Computed values

Crystal; Symmetry; Case; Method; Remark; Result
Br6 Ga1 Pa1 Rb1; No. 163; -; r2SCAN+rVV10; -; cell volume per atom 39.0 A^3/atom
F8 Pa1 Rb2 Tl1; No. 119; -; r²SCAN; -; "ΔE_hull 5 meV per atom; E_coh 4.86 eV/atom; calculated density 5.42 g/cm³; formation energy with SOC -3.439 eV/atom"
Mn1 Ni6 W1; No. 123; -; r²SCAN; -; "average volume of tungsten atoms by Bader partitioning 13.2 Å^3; average volume of manganese atoms by Bader partitioning 10.3 Å^3; average volume of nickel atoms by Bader partitioning 11.3 Å^3"
B2 TiCu; Pm-3m; on the lattice of TiRu; TPSS; -; "DOS near E_F (about ±0.2 eV) 0.732 states/eV per atom; average electron speed at the Fermi level 3.225 10⁵ m/s; spin polarization ratio near the Fermi energy -5.96 %; maximum atom-resolved spin moment 0.610 μ_B"
Sb1 Se3 Sn2 Y6; No. 12; -; r2SCAN+rVV10; -; "imaginary part of the interband dielectric function at 3 eV 9.1; imaginary part of the interband dielectric function at 5 eV 8.0"
C2 Nb1 Y2; No. 15; -; r²SCAN; -; cell volume per atom 17.5 A^3/atom
Nb2Se3; P21/m; -; r²SCAN; has imaginary modes; "softest phonon mode frequency (negative if unstable) -21 cm^-1; max. phonon frequency 315 cm^-1"
C14H14Cu2I2N4; No. 2; -; r2SCAN+rVV10; -; "shear modulus G 7.4 GPa; modulus of elasticity in tension 19.3 GPa; ν 0.30; calculated density 2.52 g/cm³; bulk modulus B 15.7 GPa; universal anisotropy factor A_U 2.4"